Calculations on KBi2SbO6 (R3) with r2SCAN yield an electron band mass of 1.30 mₑ.
Calculations on Ba3Ta2VO9 (#164) with r²SCAN+U yield an electron band mass of 1.00 mₑ.
Calculations on ordered Zn0.5Hg0.5GeP1.5As0.5 (#1) with PBEsol yield an electron band mass of 0.04 mₑ.
With rVV10, we obtain for TiSHBr (#160) an electron band mass of 1.47 mₑ.
Calculations on ordered BaSi0.5Ge0.5O3 (#4) with PBEsol yield an electron band mass of 0.43 mₑ.
With r2SCAN, we obtain for Na(H2SeO3)(HSeO3) (#7) an electron band mass of 2.40 mₑ.
Calculations on Ca3BeON2 (#123) with r2SCAN yield an electron band mass of 0.41 mₑ.
Calculations on KMgPCl6 (#149) with PBEsol yield an electron band mass of 1.58 mₑ.
With r2SCAN, we obtain for Cs2Ag(CO3)2 (#12) an electron band mass of 0.54 mₑ.
Calculations on GaSeI (#11) with r²SCAN+D3(BJ) yield an electron band mass of 0.39 mₑ.
Calculations on YMgFe2O6 (#1) with r²SCAN+U yield an electron band mass of 1.20 mₑ.
Calculations on C7H3N3O4 (#60) with r²SCAN+rVV10 yield an electron band mass of 3.70 mₑ.
With MVS, we obtain for Cd3PbSeTe3 (#156) an electron band mass of 0.35 mₑ.
With r2SCAN, we obtain for ordered Mg0.4Zn0.4Cd0.2S0.4Te0.6 (#8) an electron band mass of 0.18 mₑ.
With r2SCAN, we obtain for BiHgOS (#5) an electron band mass of 0.39 mₑ.
Calculations on RbTiTe2 (#15) with r²SCAN+rVV10 yield an electron band mass of 1.60 mₑ.
With r²SCAN+U, we obtain for Sr2AcUO6 (#14) an electron band mass of 2.50 mₑ.
Calculations on Fr2NaTl3Cl6 (Amm2) with r2SCAN yield an electron band mass of 0.57 mₑ.
With r²SCAN+rVV10, we obtain for CsAuBr2Cl (#139) an electron band mass of 0.17 mₑ.
With r2SCAN, we obtain for Dy3NiGaSe7 (P63) an electron band mass of 6.20 mₑ.
With rVV10, we obtain for Pd3Ta2S8 (#164) an electron band mass of 1.41 mₑ.
With r²SCAN+U, we obtain for NiFeSi2O6 (#15) an electron band mass of 12.00 mₑ.
When Ne (solid, Fm-3m) is measured, the electron mass is 0.5 m_e (from Wannier series of methyl iodide impurity, impurity absorption spectra). With SCAN, we obtain for Ne (#229) an electron band mass of 0.76 mₑ.
With r²SCAN+rVV10, we obtain for RbSbCl6 (C2/c) an electron band mass of 2.60 mₑ.